DFT results

Task: estimate the r2SCAN+rVV10 result for CsCeSiSe4 in P212121.
Answer: field gradient Vzz (Cs) 5.99 ×10²¹ V/m², field gradient's asymmetry (Cs) 0.32, quadrupole coupling size (Cs) 0.497 MHz, highest NQR line (Cs) 0.105 MHz, field gradient Vzz (Si) -0.90 ×10²¹ V/m² and field gradient's asymmetry (Si) 0.37

Task: estimate the r2SCAN meta-GGA result for the rhombohedral Sr₉Ca₁₇ZnO₂₇(01-12) surface in No. 160.
Answer: surface energy 0.66 J/m2

Q: What does r2SCAN meta-GGA give for orthorhombic PdAu₂Ga₆ in No. 71?
A: The electrons per atom (filled shells, Pd 4d) is 9.2, the band centre from the Fermi level (filled shells, Pd 4d) is -4.00 eV, the electrons per atom (filled shells, Au 5d) is 9.5, the band centre from the Fermi level (filled shells, Au 5d) is -5.69 eV, the electrons per atom (filled shells, Ga 4s) is 1.2 and the band centre from the Fermi level (filled shells, Ga 4s) is -6.33 eV.

Task: estimate the DFT (PBEsol) result for a neutral Rb-on-K antisite in Rb2KNbO4 in I-42m (32-atom cell, from the pure elements).
Answer: formation energy 0.05 eV

Task: estimate the r2SCAN meta-GGA result for monoclinic yttrium calcium oxoborate (Ca₄YO(BO₃)₃) in No. 8.
Answer: elastic constant (C11) 181 GPa, elastic constant (C12) 70.7 GPa, elastic constant (C13) 84.3 GPa, elastic constant (C22) 184 GPa, elastic constant (C23) 71.1 GPa and elastic constant (C33) 169 GPa

Q: What does RPBE give for the orthorhombic Sc₃Fe₄Ge₄(121) surface in No. 71 (slab: large)?
A: The adsorption energy of N by RPBE is -1.51 eV.

Q: What does r2SCAN meta-GGA give for monoclinic SrBiO(BO₃) in No. 12?
A: The volume is 14.1 Å³/atom.

Task: estimate the HSE06 with spin–orbit coupling result for monoclinic AgBi₂S₃Cl in No. 11.
Answer: undoped Seebeck coefficient (best conducting, 600 K) -377 μV/K, undoped Seebeck coefficient (best conducting, 900 K) -199 μV/K, undoped Seebeck coefficient (second, 600 K) 307 μV/K, undoped Seebeck coefficient (second, 900 K) 342 μV/K, undoped Seebeck coefficient (third, 600 K) 357 μV/K and undoped Seebeck coefficient (third, 900 K) 420 μV/K

Q: What does r2SCAN+U give for the orthorhombic MgV₃O₇(110) surface in No. 62 (top layer O, then V and 2 O, from the bulk band edges)?
A: The surface electron affinity is 4.01 eV.

Task: estimate the r2SCAN with spin–orbit coupling result for trigonal BiGeTe₃ in No. 162 (remark: The undoped crystal's own electrons and holes change the coefficient by 10 μV/K or more up to 10¹⁸ per cm³ at 300 K, up to 10¹⁹ at 600 K and up to 10²⁰ at 900 K, and the second set's often at heavier doping and lower temperature too. Those values, of which some even have their sign reversed, hang on the gap, and on giving electrons and holes the same relaxation time. r2SCAN usually makes a gap too narrow. HSE06 gives these bands a gap of 0.08 eV).
Answer: undoped Seebeck coefficient (a, 300 K) -122 μV/K, undoped Seebeck coefficient (a, 600 K) -101 μV/K, undoped Seebeck coefficient (a, 900 K) -77 μV/K, undoped Seebeck coefficient (c, 300 K) 81 μV/K, undoped Seebeck coefficient (c, 600 K) 86 μV/K and undoped Seebeck coefficient (c, 900 K) 42 μV/K

Task: estimate the r2SCAN with HSE06 band edges result for a missing O atom in monoclinic Na₄Pt₃TiO₈ in No. 12 (site 8j at 0.04 0.26 0.32, in the growth that favours it most) (remark: further charges may be stable).
Answer: formation energy with Fermi level at valence band top (charge 0) 1.55 eV

Task: estimate the r2SCAN meta-GGA result for the magnesium scandium sulfide thiospinel(100) surface (top layer half a layer of Mg, then 2 S, from the bulk band edges).
Answer: surface ionization energy 5.99 eV

Q: What does r2SCAN+U give for monoclinic ZnFeGe₂O₆ in No. 15?
A: The energy above hull is 26 meV/atom and the density is 5.32 g/cm³.

Task: estimate the r2SCAN meta-GGA result for orthorhombic Sr₂VN₃ in No. 63.
Answer: field gradient Vzz (Sr) -4.55 ×10²¹ V/m², field gradient's asymmetry (Sr) 0.95, quadrupole coupling size (Sr) 33.5 MHz, highest NQR line (Sr) 5.16 MHz, field gradient Vzz (V) -5.29 ×10²¹ V/m² and field gradient's asymmetry (V) 0.50

Q: What does r2SCAN+U give for triclinic HgFeF₆ in No. 2?
A: The hole mass (at 7° from [1−11]) is 1.3 m_e, the hole mass (at 14° from [11−1]) is 5.2 m_e and the hole mass (at 8° from [1−1−1]) is 36 m_e.

Q: What does MACE-MPA-0 (machine-learned potential) give for CoCu2Al3 in P-3m1?
A: The formation energy is -0.33 eV/atom.

Q: What does r2SCAN meta-GGA give for the triclinic Na₂Cu₅Si₄O₁₄(010) surface in No. 2 (top layer Cu, then CuO, from the bulk band edges)?
A: The surface ionization energy is 6.22 eV.

Task: estimate the r2SCAN meta-GGA result for tetragonal MgAg₂Zn in No. 119.
Answer: unscreened plasma energy of free electrons 7.37 eV, least unscreened plasma energy over polarisations 5.88 eV, lowest plasmon 8.70 eV, plasmonic quality −ε1/ε2 at 633 nm 1.2, sunlight absorbed by an opaque piece 21 % and daylight through a 10 nm film 23 %

Q: What does HSE06 hybrid DFT give for rhombohedral Ba₁₀N₅ICl₄ in No. 166?
A: The calculated least direct gap is 1.90 eV, the calculated band gap with spin-orbit coupling is 1.88 eV and the calculated least direct gap with spin-orbit coupling is 1.88 eV.

Task: estimate the r2SCAN+rVV10 shifted to the HSE06 gap result for triclinic Zn₂(BO₃)(OH)·H₂O in No. 1.
Answer: refractive index at long wavelengths 1.55, electronic permittivity 2.40, refractive index at 589 nm 1.56, birefringence at long wavelengths 0.073, birefringence at 589 nm 0.076 and Abbe number 60

Q: What does r2SCAN+D3(BJ) give for monoclinic MgBi₂O₆ in No. 12?
A: The electron effective mass is 0.22 m_e.

Q: What does r2SCAN meta-GGA give for GdTaO4 in I41/a?
A: The electrons per atom (filled shells, O 2p) is 4.9 and the band centre from the valence band top (filled shells, O 2p) is -2.10 eV.

Q: What does r2SCAN meta-GGA give for orthorhombic Y₄C₂Te in No. 63?
A: The mean Bader basin volume (Y) is 16.7 Å³, the mean Bader basin volume (C) is 22.3 Å³ and the mean Bader basin volume (Te) is 38.6 Å³.

Q: What does r2SCAN meta-GGA give for SiO2 in C2221?
A: The electron Frohlich coupling is 1.81, the electron polaron binding is 191 meV, the electron polaron mass is 0.78 m_e and the mean longitudinal polar phonon is 103 meV.